Simulation summary

Stillinger-Weber (force field) gives Cd2Hg2ZnS5 (I-4m2) a cell volume V of 476.4 Å³ and a number of formula units Z of 2.
r2SCAN gives Hf8In4N5 (P-6m2) a cell volume V of 273.4 Å³ and a number of formula units Z of 1.
r2SCAN+U+rVV10 predicts that trigonal RbCaMn2I8 (P-3) has a unit-cell volume (12 atoms) of 494.0 Å³.
SCAN+rVV10 predicts that In3AlP3As (Amm2) has a unit cell volume of 394.4 Å³ and a number of formula units Z of 2.
PBEsol gives orthorhombic PdCuSn8 (C222) a unit cell volume of 477.5 Å³ and a number of atoms in the cell of 20.
PBEsol gives rhombohedral GST124 (R-3m) a unit cell volume (hexagonal axes) of 604.5 Å³ and a number of formula units Z of 3.
r2SCAN predicts that Sr2Au3Zn4Bi (P-4m2) has a conventional cell volume of 224.9 Å³ and a number of formula units Z of 1.
PBEsol predicts that Zr2TiTaSi4 (Pmm2) has a unit cell volume of 131.4 Å³, a number of formula units Z of 1 and a volume per atom of 16.42 Å³.
r2SCAN predicts that tetragonal Pd7AgTe2 (I4/mmm) has a unit cell volume (20 atoms) of 360.2 Å³.
r2SCAN gives tetragonal silica (I-42d) a unit cell volume (Z = 4) of 179.3 Å³ and a volume per atom of 14.94 Å³.
r2SCAN+rVV10 predicts that CoPS (P213) has a volume of the unit cell of 156.5 Å³, a number of formula units Z of 4 and a volume per atom of 13.04 Å³.
r2SCAN predicts that orthorhombic Zr3Pt2PdAlIn2 (Amm2) has a conventional cell volume of 340.5 Å³, a number of atoms in the cell of 18 and a volume per atom of 18.92 Å³.
PBEsol gives trigonal In4N2PBi (P3m1) a unit cell volume (8 atoms) of 174.4 Å³.
PET-MAD-S 1.6 (machine-learned potential) predicts that orthorhombic Au3Ag (Pmmn) has a volume of the conventional unit cell (8 atoms) of 142.2 Å³.
MACE-MPA-0 (machine-learned potential) gives tetragonal Sr-122 (I4/mmm) a cell volume V of 180.2 Å³ and a number of atoms in the cell of 10.
PBE+D3(BJ) predicts that BeBrCl (Ima2) has a unit cell volume of 293.2 Å³ and a number of atoms in the cell of 12.
r2SCAN predicts that monoclinic Mg4Al3Cr4AsS16 (P2/m) has a cell volume of 535.1 Å³ and a number of formula units Z of 1.
r2SCAN predicts that trigonal SrCa2(OH)F5 (P3m1) has a unit cell volume (10 atoms) of 132.8 Å³.
r2SCAN+U predicts that monoclinic RbBaNiO3 (P2_1/m) has a unit cell volume of 225.1 Å³, a number of formula units Z of 2 and a volume per atom of 18.76 Å³.
r2SCAN predicts that trigonal Ti3PO2 (P-3m1) has a unit cell volume of 69.90 Å³ and a number of formula units Z of 1.
MACE-MPA-0 (machine-learned potential) predicts that hexagonal AuCrO2 (P6_3/mmc) (remark: not the ground state) has a unit cell volume (8 atoms) of 101.9 Å³.
r2SCAN+D3(BJ) gives Cu2Se (C2/m) a unit cell volume (Z = 4) of 191.3 Å³ and a volume per atom of 15.94 Å³.
rev-vdW-DF2 predicts that cubic lanthanum polonide (Fm-3m) has a unit cell volume of 293.1 Å³ and a number of atoms in the cell of 8.
r2SCAN gives triclinic Mn2Fe5 (P-1) a volume of the unit cell (Z = 2) of 178.0 Å³ and a volume per atom of 12.72 Å³.